LDA run on AuAgF6 in R-3 finished: formation energy = -1.23 eV per atom
r2SCAN+D4 run on Ag2BiCl6Li in R3 finished: formation energy = -1.16 eV per atom
BLYP run on PtF4 in I41md, -0.75% uniaxial strain along [110] finished: energy relative to the unstrained cell = -0.257 meV/atom, uniaxial stress, positive in tension = 0.112 GPa
r²SCAN run on BiF7Si in P21 finished: rms displacement at 298 K (F, a) = 0.124 Å, rms displacement at 298 K (F, b) = 0.131 Å, rms displacement at 298 K (F, c) = 0.115 Å
r²SCAN run on CdO2Zn in P3m1 finished: mean phonon frequency (Cd) = 124 cm-1, mean phonon frequency (Zn) = 170 cm-1, mean phonon frequency (O) = 416 cm-1
r²SCAN run on yttrium scandate in P63/mmc finished: field gradient Vzz (Y) = 12.5 ×10²¹ V/m², field gradient's asymmetry (Y) = 0.00, field gradient Vzz (Sc) = -5.94 ×10²¹ V/m², field gradient's asymmetry (Sc) = 0.00, quadrupole coupling size (Sc) = 31.6 MHz, highest NQR line (Sc) = 6.77 MHz
r²SCAN run on La2Rh3CuSn4 in P-4m2 finished: calculated band gap with spin-orbit coupling = 0.00 eV
LDA run on HgPbSe2 in Amm2, at 4 gigapascals finished: volume = 22.9 Å³ per atom